| formula | space group | theory | electron population outside the atomic regions per formula unit |
|---|---|---|---|
| cubic NiSc4Zn | F-43m, #216 | DFT-r2SCAN | 0.43 |